First-principles data

With MACE-MPA-0+D3(BJ) (machine-learned potential), we obtain for the gold aluminum sulfide AuAlS2 (#84) a unit cell volume (Z = 2) of 188.4 Å³.